| formula | symmetry | functional | result |
|---|---|---|---|
| LiVTe2 | C2/m | r2SCAN | bare Drude plasma energy 1.76 eV; minimum principal-axis bare plasma energy ħω_p,min 0.99 eV; lowest volume plasmon energy E_p 16.89 eV; solar energy absorption of an opaque layer 67 %; luminous transmittance of a 10 nm thick film 46 %; width of the photon-energy range with hyperbolic dispersion 0.00 eV |
| β-DyAl3 | - | r2SCAN | bare Drude plasma energy 3.96 eV; minimum principal-axis bare plasma energy ħω_p,min 3.85 eV; lowest volume plasmon energy E_p 15.06 eV; solar energy absorption of an opaque layer 38 %; luminous transmittance of a 10 nm thick film 15 %; width of the photon-energy range with hyperbolic dispersion 0.00 eV |
| CoNiCuGe | F-43m | r2SCAN | bare Drude plasma energy 4.90 eV; lowest volume plasmon energy E_p 16.38 eV; −Re(ε)/Im(ε) at a wavelength of 633 nm 0.33; solar energy absorption of an opaque layer 41 %; luminous transmittance of a 10 nm thick film 31 %; mean imaginary part of the interband dielectric function from 800 to 2500 nm 28 |
| Tb4Co3Ga16 | P4/mmm | r2SCAN | bare Drude plasma energy 2.75 eV; minimum principal-axis bare plasma energy ħω_p,min 1.56 eV; lowest volume plasmon energy E_p 14.82 eV; solar energy absorption of an opaque layer 41 %; luminous transmittance of a 10 nm thick film 15 %; width of the photon-energy range with hyperbolic dispersion 0.00 eV |
| BaPd2Al | Pmmn | r2SCAN | bare Drude plasma energy 4.11 eV; minimum principal-axis bare plasma energy ħω_p,min 1.90 eV; lowest volume plasmon energy E_p 6.47 eV; −Re(ε)/Im(ε) at a wavelength of 633 nm 0.70; solar energy absorption of an opaque layer 41 %; luminous transmittance of a 10 nm thick film 43 % |
| Fe2CoSn | F-43m | r2SCAN | bare Drude plasma energy 6.17 eV; −Re(ε)/Im(ε) at a wavelength of 633 nm 0.24; solar energy absorption of an opaque layer 39 %; luminous transmittance of a 10 nm thick film 28 %; mean imaginary part of the interband dielectric function from 800 to 2500 nm 15 |
| MnRhGe | Ima2 | r2SCAN | bare Drude plasma energy 2.59 eV; minimum principal-axis bare plasma energy ħω_p,min 2.12 eV; lowest volume plasmon energy E_p 19.52 eV; solar energy absorption of an opaque layer 47 %; luminous transmittance of a 10 nm thick film 25 %; width of the photon-energy range with hyperbolic dispersion 0.00 eV |
| BaMgAgGe2 | I-4m2 | r2SCAN | bare Drude plasma energy 3.99 eV; minimum principal-axis bare plasma energy ħω_p,min 3.69 eV; lowest volume plasmon energy E_p 12.20 eV; solar energy absorption of an opaque layer 53 %; luminous transmittance of a 10 nm thick film 34 %; width of the photon-energy range with hyperbolic dispersion 0.00 eV |
| Sr3Zn8Al3 | Immm | r2SCAN | bare Drude plasma energy 4.03 eV; minimum principal-axis bare plasma energy ħω_p,min 2.98 eV; lowest volume plasmon energy E_p 11.95 eV; −Re(ε)/Im(ε) at a wavelength of 633 nm 0.54; solar energy absorption of an opaque layer 30 %; luminous transmittance of a 10 nm thick film 20 % |
| ZrSe | Pnma | r2SCAN | bare Drude plasma energy 2.20 eV; minimum principal-axis bare plasma energy ħω_p,min 1.63 eV; lowest volume plasmon energy E_p 19.38 eV; solar energy absorption of an opaque layer 52 %; luminous transmittance of a 10 nm thick film 32 %; width of the photon-energy range with hyperbolic dispersion 0.00 eV |
| ordered Sr0.75Ca0.25 | Pm-3m | r2SCAN | bare Drude plasma energy 3.23 eV; lowest volume plasmon energy E_p 4.24 eV; width of the transparency window above the plasmon 0.14 eV; −Re(ε)/Im(ε) at a wavelength of 633 nm 1.8; solar energy absorption of an opaque layer 29 %; luminous transmittance of a 10 nm thick film 64 % |
| Sc3Ru3Ge2As | P-62m | r2SCAN | bare Drude plasma energy 4.01 eV; minimum principal-axis bare plasma energy ħω_p,min 1.17 eV; lowest volume plasmon energy E_p 18.92 eV; solar energy absorption of an opaque layer 47 %; luminous transmittance of a 10 nm thick film 24 %; width of the photon-energy range with hyperbolic dispersion 1.06 eV |
| Mg2Rh2Ge3 | C2/m | r2SCAN | bare Drude plasma energy 4.83 eV; minimum principal-axis bare plasma energy ħω_p,min 4.17 eV; lowest volume plasmon energy E_p 17.79 eV; solar energy absorption of an opaque layer 45 %; luminous transmittance of a 10 nm thick film 29 %; width of the photon-energy range with hyperbolic dispersion 0.00 eV |
| ordered Mg0.5Zn0.5 | Pm-3m | r2SCAN | bare Drude plasma energy 9.08 eV; lowest volume plasmon energy E_p 11.66 eV; −Re(ε)/Im(ε) at a wavelength of 633 nm 3.8; solar energy absorption of an opaque layer 13 %; luminous transmittance of a 10 nm thick film 26 %; mean imaginary part of the interband dielectric function from 800 to 2500 nm 56 |
| Ti3Ta2Nb7 | Immm | r2SCAN | bare Drude plasma energy 5.76 eV; minimum principal-axis bare plasma energy ħω_p,min 4.76 eV; lowest volume plasmon energy E_p 10.53 eV; −Re(ε)/Im(ε) at a wavelength of 633 nm 0.45; solar energy absorption of an opaque layer 31 %; luminous transmittance of a 10 nm thick film 30 % |
| Y3RhGa3Sn2 | P-62m | r2SCAN | bare Drude plasma energy 3.08 eV; minimum principal-axis bare plasma energy ħω_p,min 3.00 eV; lowest volume plasmon energy E_p 14.24 eV; solar energy absorption of an opaque layer 48 %; luminous transmittance of a 10 nm thick film 17 %; width of the photon-energy range with hyperbolic dispersion 0.00 eV |
| CeEuCo4Si4 | P4/mmm | r2SCAN | bare Drude plasma energy 3.34 eV; minimum principal-axis bare plasma energy ħω_p,min 3.07 eV; lowest volume plasmon energy E_p 16.79 eV; −Re(ε)/Im(ε) at a wavelength of 633 nm 0.07; solar energy absorption of an opaque layer 47 %; luminous transmittance of a 10 nm thick film 35 % |
| W3Pt2N | P4132 | r2SCAN | bare Drude plasma energy 1.48 eV; solar energy absorption of an opaque layer 38 %; luminous transmittance of a 10 nm thick film 14 %; mean imaginary part of the interband dielectric function from 800 to 2500 nm 58 |
| ScTi3 | Pmmn | r2SCAN | bare Drude plasma energy 2.61 eV; minimum principal-axis bare plasma energy ħω_p,min 2.39 eV; lowest volume plasmon energy E_p 8.73 eV; −Re(ε)/Im(ε) at a wavelength of 633 nm 0.04; solar energy absorption of an opaque layer 42 %; luminous transmittance of a 10 nm thick film 18 % |
| Mg4Au2Ga3 | P-1 | r2SCAN | bare Drude plasma energy 5.73 eV; minimum principal-axis bare plasma energy ħω_p,min 5.02 eV; lowest volume plasmon energy E_p 12.39 eV; −Re(ε)/Im(ε) at a wavelength of 633 nm 0.65; solar energy absorption of an opaque layer 25 %; luminous transmittance of a 10 nm thick film 16 % |
| Pd2IrSe2 | Ibam | r2SCAN | bare Drude plasma energy 3.22 eV; lowest volume plasmon energy E_p 20.00 eV; solar energy absorption of an opaque layer 46 %; luminous transmittance of a 10 nm thick film 23 %; width of the photon-energy range with hyperbolic dispersion 0.00 eV; mean imaginary part of the interband dielectric function from 800 to 2500 nm 28 |
| Zr7PS12 | R-3 | r2SCAN | bare Drude plasma energy 1.69 eV; minimum principal-axis bare plasma energy ħω_p,min 1.56 eV; lowest volume plasmon energy E_p 19.45 eV; solar energy absorption of an opaque layer 69 %; luminous transmittance of a 10 nm thick film 41 %; width of the photon-energy range with hyperbolic dispersion 0.00 eV |
| ordered Hf0.5Ti0.5NbC2 | P2/m | r2SCAN | bare Drude plasma energy 5.61 eV; minimum principal-axis bare plasma energy ħω_p,min 5.50 eV; lowest volume plasmon energy E_p 22.53 eV; solar energy absorption of an opaque layer 48 %; luminous transmittance of a 10 nm thick film 44 %; width of the photon-energy range with hyperbolic dispersion 0.00 eV |
| LaY3 | P63/mmc | r2SCAN | bare Drude plasma energy 2.45 eV; minimum principal-axis bare plasma energy ħω_p,min 2.16 eV; lowest volume plasmon energy E_p 7.41 eV; −Re(ε)/Im(ε) at a wavelength of 633 nm 0.07; solar energy absorption of an opaque layer 42 %; luminous transmittance of a 10 nm thick film 24 % |
| Pt6Cu5Au | Immm | r2SCAN | bare Drude plasma energy 5.69 eV; minimum principal-axis bare plasma energy ħω_p,min 5.26 eV; −Re(ε)/Im(ε) at a wavelength of 633 nm 0.70; solar energy absorption of an opaque layer 30 %; luminous transmittance of a 10 nm thick film 27 %; width of the photon-energy range with hyperbolic dispersion 0.00 eV |
| TiMnPt6 | P4/mmm | r2SCAN | bare Drude plasma energy 4.64 eV; minimum principal-axis bare plasma energy ħω_p,min 4.22 eV; solar energy absorption of an opaque layer 37 %; luminous transmittance of a 10 nm thick film 10 %; width of the photon-energy range with hyperbolic dispersion 0.00 eV; mean imaginary part of the interband dielectric function from 800 to 2500 nm 36 |
| ordered ZrAs0.25P0.75 | R-3m | r2SCAN | bare Drude plasma energy 4.69 eV; minimum principal-axis bare plasma energy ħω_p,min 3.22 eV; lowest volume plasmon energy E_p 18.69 eV; −Re(ε)/Im(ε) at a wavelength of 633 nm 0.09; solar energy absorption of an opaque layer 42 %; luminous transmittance of a 10 nm thick film 39 % |
| ZrWSi | Pnma | r2SCAN | bare Drude plasma energy 3.29 eV; minimum principal-axis bare plasma energy ħω_p,min 2.91 eV; lowest volume plasmon energy E_p 19.98 eV; solar energy absorption of an opaque layer 45 %; luminous transmittance of a 10 nm thick film 21 %; width of the photon-energy range with hyperbolic dispersion 0.00 eV |
| AgAu4Zn10 | R-3m | r2SCAN | bare Drude plasma energy 8.24 eV; minimum principal-axis bare plasma energy ħω_p,min 7.33 eV; lowest volume plasmon energy E_p 9.12 eV; −Re(ε)/Im(ε) at a wavelength of 633 nm 2.4; solar energy absorption of an opaque layer 17 %; luminous transmittance of a 10 nm thick film 36 % |
| SrBi | C2/m | r2SCAN+rVV10 | bare Drude plasma energy 2.07 eV; minimum principal-axis bare plasma energy ħω_p,min 1.18 eV; lowest volume plasmon energy E_p 10.82 eV; solar energy absorption of an opaque layer 64 %; luminous transmittance of a 10 nm thick film 32 %; width of the photon-energy range with hyperbolic dispersion 0.09 eV |
| Yb5Ag3 | I4/mcm | r2SCAN | bare Drude plasma energy 2.29 eV; minimum principal-axis bare plasma energy ħω_p,min 2.09 eV; lowest volume plasmon energy E_p 4.66 eV; width of the transparency window above the plasmon 0.00 eV; −Re(ε)/Im(ε) at a wavelength of 633 nm 0.75; solar energy absorption of an opaque layer 31 % |
| Sr3Ag4Ga2 | C2/m | r2SCAN | bare Drude plasma energy 3.15 eV; minimum principal-axis bare plasma energy ħω_p,min 2.37 eV; lowest volume plasmon energy E_p 8.62 eV; −Re(ε)/Im(ε) at a wavelength of 633 nm 0.62; solar energy absorption of an opaque layer 34 %; luminous transmittance of a 10 nm thick film 33 % |